We ran EAM (force field) on Fe4Ni3 (I4/mmm) (remark: doubtful: it relaxed to a cell whose proportions differ from the given one's by over 8%) and found that its unit cell volume (14 atoms) is 150.3 Å³.
We ran r²SCAN+rVV10 on BeGeF4 (P21, monoclinic) and found that its unit cell volume is 156.1 Å³, its number of formula units Z is 2 and its volume per atom is 13.01 Å³.
When rutile-type IrO2 is calculated with SevenNet-0 (machine-learned potential), the unit cell volume (Z = 2) is 65.97 Å³ and the volume per atom is 11.00 Å³.
When GdYb2Mg2 (I4/mmm, tetragonal) is calculated with GGA-PBE, the unit cell volume (10 atoms) is 301.5 Å³.